Computed values

* Cl<sub>2</sub>Rb [I4/mmm]: HSE06 volume 38.7 Å³ per atom
* Cu2InSnS4 [I-42m]: r²SCAN states at Fermi level with spin-orbit coupling 0.38 per eV per atom
* CNbPV [P-6m2]: r²SCAN field gradient Vzz (Nb) 1.58 ×10²¹ V/m², field gradient's asymmetry (Nb) 0.00, quadrupole coupling size (Nb) 12.3 MHz, highest NQR line (Nb) 2.04 MHz, field gradient Vzz (V) 0.08 ×10²¹ V/m², field gradient's asymmetry (V) 0.00
* PbTiO3/NaSbO3 on LSAT(001): a dielectric-dependent hybrid with spin–orbit coupling (remark: this method failed a lab check: barrier for electrons) electron barrier from the first layer into the second -0.875 eV
* cubic yttrium sesquioxide [Ia-3], Ge<sub>Y</sub>-Ge<sub>Y</sub>: PBE0 (remark: some electrons of Ge_Y–Ge_Y(-4) may be the host's own; the host may rearrange around Ge_Y–Ge_Y(-4)) metastable transition level above valence band (-3/-4) 5.60 eV
* SrBi5O9 [P1]: r²SCAN+rVV10 bulk over shear modulus 2.44, longitudinal sound speed 3.23 km/s, transverse sound speed 1.66 km/s, mean sound speed 1.86 km/s, Debye temperature 216 K, minimum lattice thermal conductivity 0.55 W/(m K)
* NaPSr [P-62m]: r²SCAN+rVV10 and r²SCAN largest shear thickness coupling k2 0.5 %, largest clamped film e31f 0.17 C/m², largest harvesting figure 0.21 GPa
* LiScGeSe3 [P21/m]: HSE06 calculated least direct gap 1.75 eV, calculated band gap with spin-orbit coupling 1.62 eV
* V4Ru3Rh [P4/mmm]: r²SCAN (remark: metallic, and in good metals electrons carry most of the heat) bulk over shear modulus 2.92, longitudinal sound speed 6.19 km/s, transverse sound speed 3.00 km/s, mean sound speed 3.37 km/s, Debye temperature 421 K, minimum lattice thermal conductivity 1.2 W/(m K)
* Ni10Ge2BTe3 [Amm2]: r²SCAN density 7.20 g/cm³, energy above competing phases 91 meV/atom, cohesive energy 4.36 eV/atom, states at Fermi level 0.46 per eV per atom
* Al<sub>2</sub>SiTe [I-42d], (102) surface plane: r²SCAN+rVV10 surface energy 0.88 J/m²
* dihafnium silicide [I4/mcm], Pd<sub>Si</sub>, 1 out of 8: rMS-RPBEl density of states within about 0.4 eV of the Fermi level 0.640 states/eV per atom
* CsF<sub>6</sub>KU [P312]: r²SCAN+U site moments (U) 1.66 μB
* C<sub>18</sub>CsMo<sub>3</sub>O<sub>6</sub>Ti<sub>18</sub> [P-62m], (0001) surface plane: r²SCAN surface energy 0.30 J/m²
* Ge<sub>2</sub>Si<sub>2</sub>TaW [P4/mmm]: PBEsol bulk modulus 195 GPa
* AlLa<sub>6</sub>Sb<sub>2</sub> [P-62m], (10-10) surface plane, 14.7 Å thick: r²SCAN density of states within about 0.2 eV of the Fermi level 1.409 states/eV per atom
* N<sub>3</sub>NbTaV [P3]: PET-OMat-S (machine-learned potential) lowest optical phonon at the zone centre (negative if imaginary) 155.7 cm⁻¹
* Ta<sub>0.49</sub>Ti<sub>0.34</sub>B<sub>0.17</sub> metallic glass: r²SCAN (remark: a learned potential made the glass) Kubo-Greenwood resistivity at 300 K 172 μΩ cm
* IrO<sub>6</sub>Y<sub>2</sub> [P2<sub>1</sub>/c], 600 K: r²SCAN frequency below which heat is carried (50%) 51 cm-1, frequency below which heat is carried (90%) 177 cm-1
* In<sub>2</sub>SrY [P4/mmm]: r²SCAN permittivity at 633 nm (ε1) -4.3, permittivity at 633 nm (ε2) 25
* amorphous Sb11Se82S7: r²SCAN+rVV10 (remark: a learned potential made the glass) static dielectric constant 12.9
* NaV2SbO8 [C2/m]: r²SCAN with spin–orbit coupling r2SCAN gap with the coupling 3.06 eV
* copper aluminium ditelluride [Pm], n-type carriers: r²SCAN with spin–orbit coupling (remark: The undoped crystal's own electrons and holes change the coefficient by 10 μV/K or more up to 10¹⁸ per cm³ at 900 K, and the second set's often at heavier doping and lower temperature too. Those values hang on the gap, and on giving electrons and holes the same relaxation time. r2SCAN usually makes a gap too narrow. HSE06 gives these bands a gap of 1.30 eV) highest power factor over relaxation time (with a coefficient of at least 100 microvolt per K, 300 K) 7.1 ×10¹⁰ W/(m K² s), highest power factor over relaxation time (with a coefficient of at least 100 microvolt per K, 600 K) 26 ×10¹⁰ W/(m K² s)
* double perovskite NdO<sub>6</sub>SbSr<sub>2</sub>: r²SCAN electron Frohlich coupling 2.44, electron polaron binding 147 meV, electron polaron mass 0.92 m_e, hole Frohlich coupling 6.40, mean longitudinal polar phonon 58 meV
* Al(001) on BaF2(111) (fluorite structure): r²SCAN+rVV10 (remark: this method failed a lab check: a work of adhesion's change between two substrates) work of separation 0.47 J/m², work of adhesion (at most twice the metal's surface energy) 0.47 J/m², contact angle 127 degrees
* BaCuO2 [C2/m]: r²SCAN with spin–orbit coupling orbital moments (spins along [−0.01 1 −0.01], Cu) 0.027 μB, orbital moments (spins along [1 0.02 0.17], Cu) 0.059 μB
* La4As2O3S6 [Iba2], (110) surface, ending in S over As and S, from the bulk band edges: HSE06 surface ionization energy 5.94 eV
* Al<sub>8</sub>Si [I4/mmm]: HSE06 calculated band gap 0.00 eV
* BiO<sub>6</sub>SbSn [P-31c], 600 K: r²SCAN frequency below which heat is carried (50%) 62 cm-1, frequency below which heat is carried (90%) 340 cm-1
* Zr3TiNb2N [Fd-3m]: r²SCAN density 6.99 g/cm³, energy above competing phases 100 meV/atom, cohesive energy 6.14 eV/atom, states at Fermi level 0.85 per eV per atom
* N<sub>2</sub>ScZr<sub>2</sub> [Immm], (103) surface plane, terminated by N2ScZr2 over N2ScZr2: r²SCAN surface energy 1.46 J/m²
* AcO<sub>6</sub>UY [P-31c]: r²SCAN formation energy -3.62 eV per atom